Simulation summary

Within r²SCAN+rVV10, thallium silver mercury oxide (TlAgHgO$_{2}$) (space group C2/c) (treated as non-magnetic) is found to have a ρ of 9.68 g/cm^3 and a crystal binding energy relative to isolated atoms of 2.85 eV atom⁻¹. hafnium ruthenium silicide (HfRuSi) (space group F-43m) was studied in PBEsol, where its computed energy band gap equals 0.00 eV. Within PBE, Lu2NiIr3 (space group R-3m) is found to have a net magnetization of 0.00 Bohr magnetons per atom. Within r2SCAN, NaGdSiS4 (space group P212121) (remark: the magnetic order is undecided) is found to have a net magnetization of 0.00 Bohr magnetons per atom. Within r2SCAN, ZrK$_{2}$O$_{2}$S (space group Cmcm) is found to have a V/N of 21.8 Å³/atom. A slab cut parallel to the (0001) plane of Ag (approximately 10 Å thick, with In on the outermost Ag sites) was studied in r2SCAN (remark: doubtful), where its vacuum work function equals 3.85 eV. Li2Ca2(CO3)3 (space group Amm2) was studied in r2SCAN, where its ΔH$_{f}$ equals -2.25 eV atom⁻¹. Within r2SCAN, Mg2Pd5CdPb2 (space group R3m) is found to have a r2SCAN full-QHA average linear CTE at room temperature of 24.8 ppm/K and a r2SCAN phonon-mode CTE compensation ratio −α$_{neg}$/α$_{pos}$ at room temperature of 0.0 %.